Calculated properties

Within DFT (r2SCAN), BaMg6Zn6 [Immm] is found to have a V_zz(Ba) of -1.92 ×10²¹ V/m², a η of the EFG at Ba of 0.54, an absolute value of eQV_zz/h at the barium nucleus of 10.9 MHz and a Ba NQR frequency ν_NQR (highest line) of 5.73 MHz.
Within hybrid DFT (HSE06), AlKSe2 [I4/mcm] ((001) biaxial strain, ε = -2.4%) is found to have a mean atomic volume of 25.4 Å³ per atom.
CoMgKH6 [P312] was studied in DFT (r2SCAN), where its rate of change of the band gap with pressure equals 20.8 meV/GPa, its computed hydrostatic deformation potential of the gap (dE_g/dlnV) equals -0.68 eV, its computed direct band gap deformation potential ∂E_g,dir/∂ln V equals -0.72 eV and its bulk modulus B equals 32.6 GPa.
Within Boltzmann equation in r2SCAN, with Ca's mass set to 137.3, CaNb2O4 [Pbcm] (temperature: 300, mass of: Ca, mass: 137.3) is found to have a relative coherence contribution to the lattice thermal conductivity at 300 K (BTE, r2SCAN, one element's mass changed) of 1.16 %, a relative weight of four-phonon processes in the scattering of heat-conducting phonons at 300 K after changing the mass of one atomic species (r2SCAN Boltzmann transport) of 2.9 %, a phonon MFP at 50% κ_L accumulation at 300 K from the r2SCAN BTE with the atomic mass of one element modified of 36.3 nm, a κ_ph,a (300 K, r2SCAN BTE, modified mass for one atomic species) of 30.25 W/m-K, a κ_L along b at 300 K (r2SCAN, phonon BTE, modified mass for one element) of 8.03 W/m-K and a r²SCAN Boltzmann transport lattice thermal conductivity κ_lat along c at 300 K with an artificial mass for one element of 28.76 W/m-K.
PaAcPb2Se6 [R3] was studied in r2SCAN+rVV10, where its mean atomic volume equals 32.6 Å³ per atom.
Within TPSS, TiN [P63/mmc] is found to have a formation energy from the elements of -1.65 eV/atom. Experimentally, TiN (Fm-3m) has a formation enthalpy of -80 kcal/mol (298 K).
Within DFT (r2SCAN), Ac2CeN3 [Cmc21] is found to have a closest Ce–N contact distance of 2.34 Å and a closest Ac–N contact distance of 2.54 Å.
Within DFT (r2SCAN), Ca5MgZn6 [Immm] is found to have a mean atomic volume of 23.1 Å³ per atom.
BaSr2CaCu [P4/mmm] was studied in DFT (r2SCAN), where its number of interstitial electrons per formula unit equals 0.21.
WLaBa2O6 [P21/c] was studied in r2SCAN+U, where its mean Ba Bader volume equals 23.6 Å^3, its mean La Bader volume equals 17.7 Å^3, its mean W Bader volume equals 9.6 Å^3 and its mean O Bader volume equals 14.3 Å^3.
O on F's site in BaGaF5 [P212121] (site 4a at 0.02 0.86 0.0) was studied in r2SCAN with HSE06 band edges, where its zero-phonon transition energy for electron capture by the q = 0 defect equals 4.95 eV, its Franck–Condon shift for electron capture at charge 0 equals 2.00 eV, its mean phonon energy ħω for electron capture at q = 0 equals 44 meV, its Huang–Rhys factor S (lower bound, electron capture, q = 0) equals 45.9 and its E_em (radiative e⁻ capture, initial charge 0) equals 2.95 eV.
MoNb2Se6 [C2/m] was studied in r2SCAN+rVV10, where its monolayer work function equals 5.45 eV, its monolayer thickness excluding van der Waals radii equals 3.56 Å, its bulk interlayer spacing equals 6.46 Å and its closest interlayer contact distance equals 3.61 Å.
Y4AsS2 [C2/m] was studied in DFT (r2SCAN), where its absolute value of eQV_zz/h at the sulfur nucleus equals 2.14 MHz and its S NQR frequency ν_NQR (highest line) equals 1.07 MHz.
Within r2SCAN+U+rVV10, CoKRbBr4 [P21/m] is found to have a Weiss temperature θ_W of -7.1 K.
Within hybrid DFT (HSE06), interstitial Te in HgZn2Te3 [Cc] is found to have a double donor level (+2/+1) above E_v of 0.14 eV, a double donor level (+2/+1) below E_c of 1.30 eV, a donor level (+1/0) above E_v of 0.24 eV and a donor level (+1/0) below E_c of 1.19 eV.
Within hybrid DFT (HSE06), VTaSr4O8 [Cmmm] is found to have a maximum absolute site-projected moment within V spheres of 1.49 μB.
Within rVV10, a chlorine substitutional on sulfur (Cl_{S}) (site 3 of 3) in ordered In0.875Ga0.125Se0.625S0.375 [P3m1] (substitution level 1/12) (remark: doubtful: the moment doesn't fit the electron count, so bands are partly filled on this k-mesh) is found to have a net spin magnetic moment per cell of 0.556 μB and a maximum site-projected spin moment of 0.061 μB.
Ag3Pd6Ge [P21/m] was studied in r2SCAN, with independent particles, where its film extinction coefficient at 248 nm equals 1.76 and its optical constant n of the film at a wavelength of 248 nm equals 1.51.
Within DFT (r2SCAN), SnCu4Li3O8 [C2/m] is found to have a V_zz(Sn) of -6.15 ×10²¹ V/m² and a η of the EFG at Sn of 0.35.
W2Nb3Ta4 [C2/m] was studied in DFT (r2SCAN), where its imaginary part of the interband dielectric function at 0.5 eV equals 69, its imaginary part of the interband dielectric function at 0.75 eV equals 26, its imaginary part of the interband dielectric function at 1 eV equals 13, its imaginary part of the interband dielectric function at 1.25 eV equals 11, its imaginary part of the interband dielectric function at 1.5 eV equals 12 and its imaginary part of the interband dielectric function at 2 eV equals 17.
Within SevenNet-l3i5 (machine-learned potential), Al2LiSc3 [P4/mmm] is found to have a VRH shear modulus G of 14.23 GPa, an E_VRH of 39.51 GPa, an elastic stiffness coefficient c11 of 79.44 GPa, an elastic stiffness coefficient c12 of 40.58 GPa, an elastic stiffness coefficient c13 of 58.70 GPa and an elastic stiffness coefficient c33 of 58.41 GPa.
ordered CsGaTe0.5S1.5 [Cm] was studied in r2SCAN+rVV10 shifted to the HSE06 gap, where its refractive index along the b axis at 589 nm equals 2.06, its RI at 589 nm (vibration direction 21° from a) equals 2.20 and its refractive index at 589 nm at 13° to the c axis equals 2.25.
Within hybrid DFT (HSE06), AuPdRb2O4 [Amm2] is found to have a computed direct band gap of 1.30 eV.
Within hybrid DFT (HSE06), CdCu2SiSe2S2(100) [C2] (outermost layer half a layer of Cu, subsurface SeS, from the bulk band edges) is found to have an E_vac − E_VBM of 5.45 eV.
Within DFT (r2SCAN), BaSr2Y6O12 [P-6] is found to have an occupation n_5p per Ba atom of 5.9, a barium 5p band centre (filled states only, valence band top at zero) of -11.34 eV, an occupation n_4d per Y atom of 1.2, an yttrium 4d band centre (filled states only, valence band top at zero) of -1.86 eV, an occupation n_2p per O atom of 5.1 and an oxygen 2p band centre (filled states only, valence band top at zero) of -1.26 eV.
AgCs2P2O7 [Cc] was studied in DFT (r2SCAN), where its energy above the hull (EAH) equals 0.0 meV atom⁻¹, its cohesion energy equals 4.65 eV/atom and its density equals 3.85 g/cm³.
Within DFT (r2SCAN), VMnPd14 [P4/mmm] is found to have an absolute value of eQV_zz/h at the manganese nucleus of 1.57 MHz and a Mn NQR frequency ν_NQR (highest line) of 0.470 MHz.
NbGa4O8(010) [C2/m] (outermost layer NbGa4O8, subsurface NbGa4O8, from the bulk band edges) was studied in DFT (r2SCAN), where its surface EA equals 4.19 eV.
Within r2SCAN with HSE06 band edges, a nitrogen substitutional on sulfur (N_{S}) in BeCdS2 [I-42d] (growth conditions most conducive to defect formation) is found to have a defect formation energy of the +3 charge state for E_F at the valence band edge of 2.52 eV, a defect formation energy of the +2 charge state for E_F at the valence band edge of 2.25 eV, a defect formation energy of the +1 charge state for E_F at the valence band edge of 2.59 eV, a defect formation energy of the 0 charge state for E_F at the valence band edge of 3.08 eV and a defect formation energy of the -1 charge state for E_F at the valence band edge of 3.76 eV.
Within DFT (r2SCAN), Ni6Nb7 μ phase (remark: without LO-TO splitting) is found to have a highest phonon wavenumber at q = 0 (without LO–TO splitting) of 322 cm-1.
Within r2SCAN+rVV10 with HSE06 band edges, the WS2/Sb2Te2Se vdW heterojunction (remark: this method failed a lab check: barrier for holes) is found to have a VBO (Sb2Te2Se relative to WS2) of 0.638 eV.
Within DFT (r2SCAN), a hydrogen interstitial (H_{i}) in melt-quenched amorphous Sr20Ti20O60 (mean value for the sites sampled) (remark: the same calculation in HSE06 failed its lab check; a learned potential made the glass) is found to have a donor level (+1/0) above E_v of 3.21 eV, an acceptor level (0/−1) above E_v of 2.86 eV and a transition level (+1/−1) above E_v of 3.03 eV.